{"compound": "SnGeSi2O8", "space_group": "P2", "system": "Fe-on-Sn substitution, 1 in every 4 substituted", "method": "r2SCAN meta-GGA", "remark": "doubtful", "theoretical max. energy gap near EF [eV]": 1.249}
{"compound": "Sn2OF2", "space_group": "C2/m", "system": "neutral O vacancy defect, 30-atom simulation cell", "method": "HSE06 hybrid DFT", "theoretical max. energy gap near EF [eV]": 1.853, "theoretical E_gap (HOMO-LUMO) [eV]": 1.853}
{"compound": "InSe2", "system": "neutral Se vacancy (next to 3 In) in a sheet, 24-atom cell", "method": "HSE06 hybrid DFT", "theoretical max. energy gap near EF [eV]": 0.344, "theoretical E_gap (HOMO-LUMO) [eV]": 0.323, "cell spin magnetic moment [Bohr magnetons]": 2, "largest local spin magnetic moment μ_spin [Bohr magnetons]": 0.353}
{"compound": "AgGa2AsSe2", "space_group": "I-4m2", "method": "HSE12s", "theoretical max. energy gap near EF [eV]": 0.987, "theoretical E_gap (HOMO-LUMO) [eV]": 0.987}
{"compound": "macedonite (PbTiO3)", "method": "DD-RSH-CAM", "theoretical max. energy gap near EF [eV]": 4.044, "theoretical E_gap (HOMO-LUMO) [eV]": 4.044}
{"compound": "stannite Cu2ZnGeSe4", "space_group": "I-42m", "system": "In substituting for Cu, 1 in 10", "method": "HSE06 hybrid DFT", "remark": "doubtful", "theoretical max. energy gap near EF [eV]": 0.398, "experimental value": "undoped Cu2ZnGeSe4 (phase not stated): band gap 1.63 eV (direct)"}
{"compound": "RbLiMoO4", "space_group": "Cc", "system": "Pd substituting for Li, 1 in 4", "method": "GW (G0W0 from r2SCAN)", "remark": "doubtful", "theoretical max. energy gap near EF [eV]": 3.264}
{"compound": "Sn3TeSe8", "system": "two-dimensional (2D) nanosheet", "method": "HSE06 hybrid DFT", "theoretical max. energy gap near EF [eV]": 0.878, "theoretical E_gap (HOMO-LUMO) [eV]": 0.878}
{"compound": "Al3As2Sb", "space_group": "Pmn21", "system": "Sn-on-Al substitution (next to 4 As), 1 in every 12 substituted", "method": "DFT (PBEsol)", "theoretical max. energy gap near EF [eV]": 0.273, "theoretical E_gap (HOMO-LUMO) [eV]": 0.000}
{"compound": "zinc blende ZnS", "method": "HSE06 hybrid DFT", "theoretical max. energy gap near EF [eV]": 3.427, "theoretical E_gap (HOMO-LUMO) [eV]": 3.427, "experimental value": "band gap 3.8 eV (cubic, single crystal)"}
{"compound": "La2ZnCrO6", "space_group": "R-3", "system": "Al-on-Zn substitution, 1 in every 4 substituted", "method": "r2SCAN0", "remark": "doubtful", "theoretical max. energy gap near EF [eV]": 2.670}
{"compound": "Sc3InAl4N8", "space_group": "Pm", "system": "neutral Al vacancy defect (site 3 of 4), 48-atom simulation cell", "method": "HLE16", "theoretical max. energy gap near EF [eV]": 2.028, "theoretical E_gap (HOMO-LUMO) [eV]": 0.243}
{"compound": "Rb2MnSe2", "space_group": "Ibam", "method": "HSE03", "remark": "not the ground state", "theoretical max. energy gap near EF [eV]": 2.360, "theoretical E_gap (HOMO-LUMO) [eV]": 2.360, "largest local spin magnetic moment μ_spin [Bohr magnetons]": 4.462}
{"compound": "InGaAl3P5", "space_group": "Cm", "method": "evGW0@r2SCAN", "theoretical max. energy gap near EF [eV]": 1.763, "theoretical E_gap (HOMO-LUMO) [eV]": 1.763}
{"compound": "Sr2MoO5", "space_group": "C2/m", "system": "W-on-Mo substitution, 1 in every 4 substituted", "method": "r2SCAN meta-GGA", "theoretical max. energy gap near EF [eV]": 2.802, "theoretical E_gap (HOMO-LUMO) [eV]": 2.802}
{"compound": "β-CuCNS", "space_group": "R3m", "method": "GW (G0W0 from r2SCAN)", "theoretical max. energy gap near EF [eV]": 3.130, "theoretical E_gap (HOMO-LUMO) [eV]": 3.130, "experimental value": "optical gap 3.6 eV (β, p-type, absorption edge at 345 nm, diffuse reflectance)"}
{"compound": "ordered Hg0.25Zn0.75S", "space_group": "Pm", "method": "Hartree-Fock+SOC", "theoretical max. energy gap near EF [eV]": 8.686, "theoretical E_gap (HOMO-LUMO) [eV]": 8.686}
{"compound": "rhombohedral perovskite LaAlO3", "method": "PBEsol0", "theoretical max. energy gap near EF [eV]": 5.985, "theoretical E_gap (HOMO-LUMO) [eV]": 5.985, "experimental value": "band gap 5.6 eV (perovskite)"}
{"compound": "CaPb2SnTe4", "space_group": "P2/m", "system": "In-on-Sn substitution, 1 in every 4 substituted", "method": "optB88-vdW", "theoretical max. energy gap near EF [eV]": 0.368, "theoretical E_gap (HOMO-LUMO) [eV]": 0.000}
{"compound": "FeSO4", "space_group": "Pmn21", "method": "r2SCANh", "remark": "not the ground state", "theoretical max. energy gap near EF [eV]": 2.915, "theoretical E_gap (HOMO-LUMO) [eV]": 2.915, "largest local spin magnetic moment μ_spin [Bohr magnetons]": 3.607, "experimental value": "FeSO4 (orthorhombic, Cmcm): ordered moment 4.1 μB (for Fe, 4.2 K)"}
{"compound": "KCuS", "space_group": "Pnma", "system": "Ni-on-Cu substitution, 1 in every 8 substituted", "method": "RS-DDH", "theoretical max. energy gap near EF [eV]": 3.549, "theoretical E_gap (HOMO-LUMO) [eV]": 3.549, "cell spin magnetic moment [Bohr magnetons]": 1, "largest local spin magnetic moment μ_spin [Bohr magnetons]": 0.960}
{"compound": "Sr2TiPbO6", "space_group": "P21/c", "method": "DFT (PBEsol)", "theoretical max. energy gap near EF [eV]": 1.885, "theoretical E_gap (HOMO-LUMO) [eV]": 1.885}
{"compound": "Mg2Ga2S5", "space_group": "P-3m1", "method": "B1WC", "theoretical max. energy gap near EF [eV]": 2.398, "theoretical E_gap (HOMO-LUMO) [eV]": 2.398}
{"compound": "Ge4S2SeTe", "space_group": "Cc", "method": "DFT-LDA", "theoretical max. energy gap near EF [eV]": 0.771, "theoretical E_gap (HOMO-LUMO) [eV]": 0.771}